Calculated properties

| Compound | Symmetry | Functional | Result |
|---|---|---|---|
| rhombohedral Cu3Ti3O8 | No. 166 | r²SCAN | cell volume V (hexagonal axes) 514.1 Å³; number of atoms in the cell 42 |
| hexagonal CsSr2AsCl2 | No. 187 | MACE-MPA-0 (machine-learned potential) | cell volume V 212.3 Å³; number of formula units Z 1 |
| cubic Rh7Ag | No. 225 | LDA | unit cell volume 435.1 Å³; number of atoms in the cell 32 |
| rhombohedral PbSnTe2 | No. 166 | SevenNet-0 (machine-learned potential) | unit cell volume (hexagonal axes, 12 atoms) 409.2 Å³; volume per atom 34.10 Å³ |
| monoclinic Pb3Zn2S5 | No. 12 | r²SCAN | unit cell volume (Z = 2) 503.1 Å³ |
| RbLiSiP2 | Cccm | r2SCAN+rVV10 | unit cell volume (20 atoms) 454.4 Å³ |
| rhombohedral GaInO3 | No. 161 | GGA-PBE | unit cell volume (hexagonal axes, 30 atoms) 343.1 Å³ |
| Pb2Se3S | Fmm2 | BEEF-vdW | unit cell volume 663.9 Å³; number of atoms in the cell 24 |
| Ti2TaIr | P42/mmc | GGA-PBEsol | conventional cell volume (8 atoms) 125.9 Å³ |
| trigonal Fe2Co2PtNi | No. 164 | EAM (force field) | unit-cell volume (6 atoms) 68.53 Å³ |
| Pt3Cu | P63/mmc | r2SCAN+rVV10 | unit-cell volume 115.2 Å³; number of atoms in the cell 8 |
| Sr3ZrHf2O9 | P4/mmm | GGA-PBEsol | cell volume 208.9 Å³; number of formula units Z 1 |
| orthorhombic HgGeSe | No. 31 | LDA | volume of the unit cell (6 atoms) 140.5 Å³; volume per atom 23.42 Å³ |
| rhombohedral Sc4SeTe5 | No. 166 | rev-vdW-DF2 | unit-cell volume (hexagonal axes) 845.5 Å³; number of formula units Z 3; volume per atom 28.18 Å³ |
| triclinic Cr3Sb(PO4)6 | No. 1 | r2SCAN+U | conventional cell volume (Z = 1) 423.3 Å³ |
| MgSc3O | Cmmm | GGA-PBEsol | conventional cell volume 356.7 Å³; number of formula units Z 4 |